First-principles data

Hg4BeSe5 [I-4] was studied in QSGW with the vertex, where its fundamental gap from vertex-corrected quasiparticle self-consistent GW equals 0.86 eV and its lowest direct QP bandgap (QSGW incl. vertex correction) equals 0.86 eV.
Within QSGW with the vertex, KZnSb [P6_3/mmc] is found to have a fundamental gap from vertex-corrected quasiparticle self-consistent GW of 1.62 eV and a lowest direct QP bandgap (QSGW incl. vertex correction) of 1.62 eV.